Computed values

crystal & space group & system & theory & result \\
\hline
SrCa$_4$O$_5$ & C2/m & Sr vacancy & r²SCAN with HSE06 band edges & trap level E$_t$ − E$_v$ (1-/2-) 1.32 eV; trap depth E$_c$ − E$_t$ (1-/2-) 3.84 eV \\
K3BiTe3 & P213 & at 300 K & r²SCAN+rVV10 & lattice thermal conductivity (k$_L$) 0.33 W m-1 K-1; phonon thermal conductivity of the isotopically pure crystal 0.33 W m-1 K-1; lattice thermal conductivity of a polycrystal with 100 nm grains 0.29 W m-1 K-1; lattice component of thermal diffusivity 0.32 mm²/s; C$_V$ 1.05 MJ/(m³ K); specific-heat-weighted anharmonic phonon linewidth in percent of frequency 4.6 \\
La2MgCoSb & P4/mmm & - & r²SCAN+rVV10 & ω$_p$ 3.07 eV; √⟨v_F²⟩ 4.74 ×10⁵ m/s; product of resistivity and mean free path 26.6 ×10⁻¹⁶ Ω m²; min. plasma freq. 2.90 eV; maximum plasma energy ħω_p 3.15 eV; best-axis ρλ 26.0 ×10⁻¹⁶ Ω m² \\
HfPo & P4/nmm & - & r²SCAN+D4 & shear modulus 19 GPa; Young's modulus 50 GPa \\